Computed values

Compound; Symmetry; System; Theory; Remark; Result
ferroelectric orthorhombic HfO2; -; Mg–Ti complex (Mg(Hf)–Ti(Hf)); r2SCAN; Mg_Hf–Ti_Hf(-4) may not be converged; transition level ε(3−/4−) measured from the VBM 4.71 eV
TiGe2O6; C2/c; Ti interstitial (Ti(i)); r²SCAN with HSE06 band edges; further charges may be stable; "transition level ε(4+/3+) measured from the VBM 2.10 eV; transition level ε(4+/3+) measured down from the CBM 3.03 eV; transition level ε(3+/2+) measured from the VBM 3.73 eV; transition level ε(3+/2+) measured down from the CBM 1.40 eV"
InGaZnO4; P2/m; F–H complex (F(i)–H(i)), long-range-ordered alloy; r2SCAN; -; transition level ε(1+/0) measured from the VBM -0.17 eV
Ca3Ge4; P63/m; P on Ge's site, site 2d at 2/3 1/3 0.25; r²SCAN with HSE06 band edges; -; "transition level ε(1+/0) measured from the VBM 0.55 eV; transition level ε(1+/0) measured down from the CBM 0.15 eV"
Cu2CdGeSe2S2; Fmm2; Li on the Cd site (Li(Cd)); HSE06; -; "transition level ε(0/1−) measured from the VBM 0.05 eV; transition level ε(0/1−) measured down from the CBM 1.17 eV"
Ag2InAlO4; P-3m1; Si on the Al site (Si(Al)); r²SCAN with HSE06 band edges; further charges may be stable; "transition level ε(1+/0) measured from the VBM 1.99 eV; transition level ε(1+/0) measured down from the CBM 0.06 eV"
rutile SnO2; P42/mnm; Al–Nb complex (Al(Sn)–Nb(Sn)); HSE06; -; "transition level ε(1+/0) measured from the VBM 0.38 eV; transition level ε(1+/0) measured down from the CBM 2.46 eV"
BaV8O21; P-1; C on the O site (C(O)), site multiplicity 2, Wyckoff letter i, coordinates 0.32, 0.69, 0.74; HSE06; -; "transition level ε(4+/3+) measured from the VBM 1.64 eV; transition level ε(4+/3+) measured down from the CBM 0.78 eV"
SiSeS; P21/c; N on S's site; r²SCAN+rVV10 with HSE06 band edges; -; "transition level ε(0/1−) measured from the VBM 1.04 eV; transition level ε(0/1−) measured down from the CBM 2.66 eV"
α-V2O5; Pmmn; S on the O site (S(O)), 4e Wyckoff site, (x, y, z) = (0.25, 0.1, 0.49); DD-RSH-CAM; further charges may be stable; "transition level ε(4+/0) measured from the VBM 2.99 eV; transition level ε(4+/0) measured down from the CBM 1.49 eV"
diamond cubic Si; Fd-3m; Au–S complex (Au(Si)–S(Si)); HSE06; -; "transition level ε(1+/0) measured from the VBM 0.53 eV; transition level ε(1+/0) measured down from the CBM 0.61 eV; transition level ε(0/1−) measured from the VBM 0.97 eV; transition level ε(0/1−) measured down from the CBM 0.17 eV"
Ba2CaF6; Immm; interstitial F; HSE06; -; "transition level ε(1+/0) measured from the VBM 0.95 eV; transition level ε(1+/0) measured down from the CBM 7.71 eV; transition level ε(0/1−) measured from the VBM 1.24 eV; transition level ε(0/1−) measured down from the CBM 7.42 eV"
zircon-type ScPO4; -; N on the O site (N(O)); r²SCAN with HSE06 band edges; -; "transition level ε(1+/0) measured from the VBM 1.37 eV; transition level ε(1+/0) measured down from the CBM 5.33 eV; transition level ε(0/1−) measured from the VBM 2.57 eV; transition level ε(0/1−) measured down from the CBM 4.12 eV"
Au3ScO6; P-1; interstitial Sc; HSE06; -; "transition level ε(3+/1+) measured from the VBM 1.31 eV; transition level ε(3+/1+) measured down from the CBM 1.23 eV"
SrCu2GeS4; P3221; Cu vacancy (V(Cu)); DD-RSH-CAM; -; "transition level ε(0/1−) measured from the VBM 0.93 eV; transition level ε(0/1−) measured down from the CBM 2.11 eV"
Ca2HfO4; Pbam; O vacancy, site 4g at 0.23 0.04 0; HSE06; further charges may be stable; "transition level ε(2+/1+) measured from the VBM 3.18 eV; transition level ε(2+/1+) measured down from the CBM 2.29 eV; transition level ε(1+/0) measured from the VBM 4.05 eV; transition level ε(1+/0) measured down from the CBM 1.42 eV"
wurtzite AlN; -; interstitial Mn (Mn(i)); DD-RSH-CAM; -; "transition level ε(1+/0) measured from the VBM 5.31 eV; transition level ε(1+/0) measured down from the CBM 1.16 eV"
C10H10N2S6Zn; C2/c; Zn vacancy; r²SCAN+rVV10 with HSE06 band edges; further charges may be stable; "transition level ε(0/1−) measured from the VBM 2.82 eV; transition level ε(0/1−) measured down from the CBM 0.48 eV; transition level ε(1−/2−) measured from the VBM 3.04 eV; transition level ε(1−/2−) measured down from the CBM 0.26 eV"
baddeleyite (ZrO2); -; Mg–Nb complex (Mg(Zr)–Nb(Zr)); HSE06; -; "transition level ε(1−/2−) measured from the VBM 4.24 eV; transition level ε(1−/2−) measured down from the CBM 0.96 eV; transition level ε(2−/3−) measured from the VBM 4.83 eV; transition level ε(2−/3−) measured down from the CBM 0.38 eV"
Bi2O3; P-421c; F on the O site (F(O)), 8e Wyckoff site, (x, y, z) = (0.18, 0.21, 0.55); r²SCAN with HSE06 band edges; -; "transition level ε(1+/0) measured from the VBM 2.67 eV; transition level ε(1+/0) measured down from the CBM 0.00 eV"
beta-GaS; -; N on the S site (N(S)); HSE06; -; "transition level ε(0/1−) measured from the VBM 0.58 eV; transition level ε(0/1−) measured down from the CBM 1.82 eV"
amorphous MgAl2O4; -; Zr on Al's site, mean over sites; r2SCAN; "the same calculation in HSE06 failed its lab check; a learned potential made the glass"; "transition level ε(1+/0) measured from the VBM 4.23 eV; transition level ε(0/1−) measured from the VBM 3.63 eV; transition level ε(1+/1−) measured from the VBM 3.93 eV"
a-La2Hf2O7; -; interstitial N (N(i)), mean across sites; HSE06; "this method failed its lab check; a learned potential made the glass"; "transition level ε(0/3−) measured from the VBM 2.73 eV; transition level ε(0/3−) measured down from the CBM 2.60 eV"
YScO2Se; P21/m; F on the Se site (F(Se)); HSE06; -; "transition level ε(1+/0) measured from the VBM 2.73 eV; transition level ε(1+/0) measured down from the CBM 0.52 eV"